First-principles data

compound  space group  system  functional  remark  result
Sr2RhCu3As4  P-4m2  -  r²SCAN  -  field gradient Vzz (Sr) 0.88 ×10²¹ V/m²; field gradient's asymmetry (Sr) 0.01; quadrupole coupling size (Sr) 6.49 MHz; highest NQR line (Sr) 1.08 MHz; field gradient Vzz (Rh) 2.84 ×10²¹ V/m²; field gradient's asymmetry (Rh) 0.00
VSi2C3  Cm  -  SevenNet-l3i5 (machine-learned potential)  -  elastic Debye temperature 710.4 K
Y4As3Sb  Cmmm  -  r2SCAN+SOC  -  density of states within about 0.2 eV of the Fermi level 0.085 states/eV per atom
LiGaGe2N4  Pc  -  HSE06  -  calculated band gap 4.00 eV
tetragonal HfO2 (100) deposited on cubic ZnS (100)  -  -  r2SCAN+rVV10 with HSE06 band edges  -  valence offset (film less substrate) -2.04 eV; conduction offset (film less substrate) 0.860 eV
DyMnSn2  Pbam  -  r²SCAN  -  nearest neighbours (Mn–Sn) 2.75 Å; nearest neighbours (Sn–Sn) 2.85 Å; nearest neighbours (Dy–Sn) 3.02 Å
GeO2  -  diffusion of interstitial Pd, α-quartz, q=0  RPA+ on r2SCAN's orbitals  this method missed its lab check  migration barrier (along [0 0 1]) 0.34 eV
TiMoP2  P6_3/mmc  -  GGA-PBEsol  -  calculated band gap 0.00 eV